| formula | space group | system | functional | result |
|---|---|---|---|---|
| Pbcn MgNb2O6(100) on P21 HfZrO4(102) [ferroelectric hafnia (210)] | - | - | r2SCAN+rVV10 | work of separation per unit area 2.13 J/m^2; minimum distance across the interface d<sub>min</sub> 1.95 Å; interface dipole potential step ΔV -1.38 eV |
| RbAg2HfF8 | C2/m | - | r2SCAN | electron effective mass 15.00 m_e |
| CaZnOS | P63mc | (11-20) surface, 3.7 Å film | SevenNet-l3i5 (machine-learned potential) | surface energy σ 0.61 J/m^2 |
| InBiCl<sub>6</sub> | P312 | - | HSE06+D3 | minimum optical phonon frequency ω<sub>min</sub> at the Γ point (imaginary modes negative) 37.26 cm⁻¹ |
| Y5Mg | P-6m2 | on the lattice of Ca5Mg | PBEsol | out-of-plane (c-axis) ρλ product 25.96 10⁻¹⁶ Ω m² |
| Ca2GaGeN | P21/m | - | HSE06 with spin–orbit coupling | intrinsic carrier concentration n<sub>i</sub> at T = 300 K 6.4e+15 per cm³; intrinsic carrier concentration n<sub>i</sub> at T = 600 K 1.1e+18 per cm³; intrinsic carrier concentration n<sub>i</sub> at T = 900 K 7.9e+18 per cm³ |
| GaAlSb2 | R3m | - | Boltzmann equation in r2SCAN+rVV10 | fractional contribution of intermode tunnelling to κ<sub>ph</sub> at T = 300 K from the phonon Boltzmann equation in r2SCAN 0.13 %; lattice thermal conductivity anisotropy ratio κ<sub>max</sub>/κ<sub>min</sub> at 300 K (BTE, r2SCAN) 1.09; r2SCAN BTE phonon thermal conductivity κ<sub>ph</sub> in the direction of poorest heat conduction at 300 K 38.05 W/m-K; mean phonon Γ/ω at 300 K (r2SCAN BTE) 0.39 %; average lattice thermal conductivity at 300 K from the Boltzmann transport equation with r2SCAN 40.24 W/m-K |
| Ta<sub>2</sub>B contact to SiGe(100) | - | - | r2SCAN | interface energy per unit area 0.84 J/m^2 |